Simulation summary

compound; space group; method; result
Tl2SnTe5; I4/mcm, no. 140; r²SCAN; "unit cell volume (32 atoms) 1113 Å³; volume per atom 34.78 Å³"
D019 Ti3Sn; P63/mmc; r²SCAN; unit cell volume (8 atoms) 142.8 Å³
CdZn2STe2; C222, no. 21; HSE; "unit cell volume 298.4 Å³; number of atoms in the cell 12; volume per atom 24.87 Å³"
Pd3Al7; Im-3m, no. 229; r²SCAN; unit cell volume (Z = 4) 663.6 Å³
Rb2MnF5; Cmc21; r2SCAN+U; "unit cell volume 611.2 Å³; number of atoms in the cell 32; volume per atom 19.10 Å³"
RbAgO; I4/mmm, no. 139; r²SCAN; unit cell volume (24 atoms) 584.4 Å³
BaYSn3; Cmcm, no. 63; r²SCAN; "unit cell volume 654.2 Å³; number of formula units Z 4"
ordered Ba0.5Sr0.5ZrO3; P4/mmm, no. 123; rigid-ion Morse (force field); "unit cell volume 145.8 Å³; number of atoms in the cell 10"
Mn3Rh4Al; Pmmm, no. 47; r²SCAN; "unit cell volume 110.2 Å³; number of atoms in the cell 8"
PbSi7C8; P-4m2; GGA-PBEsol; unit cell volume (Z = 1) 178.2 Å³
ZnSnSi2O7; C2, no. 5; r²SCAN; unit cell volume (22 atoms) 248.4 Å³
ordered Ta0.5Nb0.5Mo2P3; Cm, no. 8; PET-OMAD-S (machine-learned potential); "unit cell volume (24 atoms) 348.7 Å³; volume per atom 14.53 Å³"